Computed values

Q: What does r2SCAN give for ScLa<sub>2</sub>Ca (space group P4/mmm, no. 123)?
A: The field gradient Vzz (Ca) is -0.80 ×10²¹ V/m², the field gradient's asymmetry (Ca) is 0.00, the quadrupole coupling size (Ca) is 0.792 MHz, the highest NQR line (Ca) is 0.170 MHz, the field gradient Vzz (La) is 1.49 ×10²¹ V/m² and the field gradient's asymmetry (La) is 0.00.

Task: estimate the r2SCAN result for Sc8Se (space group P-62m).
Answer: field gradient Vzz (Se) -9.61 ×10²¹ V/m² and field gradient's asymmetry (Se) 0.00